Simulation summary

At the PBE level, MnFeCo2P2 (space group P21/m) shows a magnetic moment per formula unit of 5.07 μB.

At the HSE06+D3 level, Tl2BaSe2 (space group R-3m) shows a total spin moment of 0.00 μB/formula unit.

According to r²SCAN, Pr4Al3Si (space group Pmm2) (remark: 4f moments left out) has a total spin moment of 0.00 μB per formula unit.

At the r²SCAN level, Zn2InO4 (space group Fd-3m) shows a total spin moment of 1.00 μB per formula unit.